P4/mmm MnGa(001)/C2/m Ni₃Sn₄(001) junction by r2SCAN+rVV10 → separation work 3.27 J m-2, shortest interfacial contact distance 2.56 Å
I4₁/amd Mo₂N(101)/I4̄2d CuInTe₂(110) junction by r2SCAN+rVV10 (remark: this method failed a lab check: work of separation) → separation work 2.80 J m-2
P4₂/nmc ZrO₂(101)/P6₃/mmc MoS₂(0001) junction by r2SCAN+rVV10 → separation work 0.355 J m-2, shortest interfacial contact distance 2.92 Å, interface dipole -0.0130 eV
P4̄m2 InGaP₂(100) [zincblende (110)]/Cmcm Al₂TiO₅(010) junction by r2SCAN+rVV10 → separation work 0.42 J m-2, shortest interfacial contact distance 1.70 Å, interface dipole 0.12 eV